- zinc manganese sulfide Zn₃MnS₄ in I4̄2m: r2SCAN meta-GGA incompressibility 74 GPa
- B₃P₂N in Cmcm: DFT-LDA incompressibility 92 GPa
- barium yttrium copper germanide BaYCu₂Ge₂ in P3̄m1: PET-OMat-S (machine-learned potential) incompressibility 62 GPa
- RbCaIBr2 in P4mm: r²SCAN+rVV10 incompressibility 19 GPa
- intermetallic U₂Pd₂Sn in P4/mbm: r2SCAN meta-GGA incompressibility 96 GPa
- molybdenum osmium telluride Mo₂OsTe₄ in P1̄: PET-OMat-S (machine-learned potential) incompressibility 38 GPa
- intermetallic HfPt₉Al₂ in P4/mmm: r2SCAN meta-GGA incompressibility 247 GPa
- Ni20Ga3B6 in Fm-3m: r2SCAN meta-GGA incompressibility 238 GPa
- In₂Ga₃P₄As in Imm2: PET-OMat-S+D3(BJ) (machine-learned potential) incompressibility 70 GPa
- Zr2I5Br in Amm2, on the lattice of Zr2I5Cl: rVV10 (remark: doubtful: a control may not isolate what it is meant to, or may not be quite as described) incompressibility 18 GPa
- CoGaGe in F-43m: PET-OMat-S (machine-learned potential) incompressibility 113 GPa
- CaLa2HfAs4 in P2/m: r²SCAN+rVV10 incompressibility 78 GPa
- D019 MoRh₃: r2SCAN meta-GGA incompressibility 297 GPa
- intermetallic Nb₂CrRu in P4/mmm: r2SCAN meta-GGA incompressibility 237 GPa
- Ba₂AlSbO₆ in Fm3̄m: HISS+SOC incompressibility 180 GPa
- yttrium tungsten boride Y₃WB₇ in Cmcm: r2SCAN meta-GGA incompressibility 178 GPa
- intermetallic Mg₄Pt₂GaAl in P6̄m2: r2SCAN meta-GGA incompressibility 97 GPa
- samarium nickel carbide SmNiC₂ in Amm2: r2SCAN meta-GGA incompressibility 161 GPa
- rhodium hafnium fluoride RhHfF₇ in P2₁/c: r2SCAN meta-GGA incompressibility 78 GPa
- LaYZn2In2 in P-3m1: r2SCAN meta-GGA incompressibility 65 GPa
- intermetallic Hf₃Zr₃CoAl₂ in P6̄2m: r2SCAN meta-GGA incompressibility 115 GPa
- CdGaAlSSe₃ in P1: HSE12 incompressibility 38 GPa
- ludwigite-type Ni₂GaO₂(BO₃): r²SCAN+U incompressibility 198 GPa
- Ti3O5 in P1: r²SCAN+U incompressibility 180 GPa
- cobalt iridium sulfide Co₄IrS₈ in C2/m: r2SCAN meta-GGA incompressibility 100 GPa
- Ba2InZrS5 in Cmc21: r²SCAN+rVV10 incompressibility 47 GPa
- intermetallic Au₂Pd₃Sn₂ in C2/m: DFT (PBEsol) incompressibility 144 GPa
- barium rhodium boride Ba₂Rh₅B₄ in Fmmm: r2SCAN meta-GGA incompressibility 148 GPa
- intermetallic CuAgZn₂ in Fm3̄m: PET-OMAD-S (machine-learned potential) incompressibility 116 GPa
- bismuth indium telluride BiInTe₂ in R3m: r2SCAN meta-GGA incompressibility 20 GPa
- gadolinium nickel germanide GdNi₄Ge in Cmmm: MACE-MPA-0 (machine-learned potential) incompressibility 150 GPa
- MgAsTe in Pmn2₁: DFT (PBEsol) incompressibility 44 GPa